Calculated properties

With HSE06, we obtain for Na2CdZnBr4 (I-42m) a calculated E_g^dir of 3.02 eV and a calculated E_g (with SOC) of 2.40 eV.
Calculations on Ni₂Ta₃ (I4/mmm, no. 139) with PBEsol yield a DOS near E_F (about ±0.2 eV) of 0.755 states/eV per atom, a Hill shear modulus of 62.94 GPa, a VRH Young's modulus of 172.5 GPa, an elastic modulus C11 of 264.6 GPa, an elastic modulus C12 of 229.8 GPa and an elastic modulus C13 of 179.1 GPa.
Calculations on Ga2Al4N3As3 (P3m1) with r2SCAN yield a wavenumber of the lowest-lying optical phonon at the Brillouin zone centre (negative if imaginary) of 45.60 cm-1.
Calculations on Cr₂MoGe (P4₂/mmc, no. 131) with r2SCAN yield an EFG tensor eigenvalue V_zz for Mo of 3.68 ×10²¹ V/m², an asymmetry parameter of the electric field gradient at Mo of 0.91, a magnitude of C_Q(Mo) of 1.96 MHz, a Mo NQR frequency ν_NQR (highest line) of 0.525 MHz, an EFG tensor eigenvalue V_zz for Cr of -1.74 ×10²¹ V/m² and an asymmetry parameter of the electric field gradient at Cr of 0.55.
Calculations on RuMg₆O₈ (Fm3̄m, no. 225) with r2SCAN yield an enthalpy of formation of -2.58 eV atom⁻¹.
With r2SCAN, we obtain for the (001) Al₂FeMn surface (Pmmm, no. 47) a surface energy γ of 1.99 J/m2.
Calculations on AuKS₃ (C2/c, no. 15) with r2SCAN+rVV10 yield a calculated lowest direct bandgap including spin-orbit interaction of 2.16 eV.
Calculations on Lu4S4TeSe (C2/m) with PBEsol yield a one-third of the trace of the high-frequency dielectric tensor of 7.379 and a polarization-averaged long-wavelength refractive index of 2.716.